BaGeF6 (barium hexafluorogermanate) [No. 166], Al dopant on a Ge site, defect formation energy minimized over growth conditions
functional: r2SCAN with HSE06 band edges
remark: further charges may be stable
energy of formation for net charge -1 with the electron chemical potential at the VBM: 3.32 eV

Ba3 O7 Ru2 [No. 65]
functional: r2SCAN+rVV10
volume: 14 Å3/atom

Ba1 Co2 O7 Sn2 [No. 12]
functional: r2SCAN+U
vibrational free energy at 50 K: 58 meV per atom
vibrational free energy at 100 K: 56 meV per atom
vibrational free energy at 200 K: 45 meV per atom
vibrational free energy at 298 K: 27 meV per atom
vibrational free energy at 600 K: -69 meV per atom
vibrational free energy at 1000 K: -252 meV per atom

(015)-oriented Ir2 Ti1 surface [No. 71]
functional: r2SCAN meta-GGA
remark: perhaps lowered by a distortion
surface formation energy: 1.8 J/m2

Cs2SiBr6 [Fm-3m]
functional: r2SCAN+rVV10
⟨q_Bader⟩(Cs): 0.85 e
⟨q_Bader⟩(Si): 2.33 e
⟨q_Bader⟩(Br): -0.67 e

Ge1 Mn1 Pd6 [No. 123]
functional: r2SCAN meta-GGA
net magnetization: 0.6 μB per atom

Fe1 Ga2 Ni1 [No. 123]
functional: r2SCAN + SOC
spin magnetization: 0.54 T

hexagonal BaBr2 [P-62m], +1.5% uniaxial strain along [1-100]
functional: GW (G0W0 from r2SCAN)
calculated E_g: 6.0 eV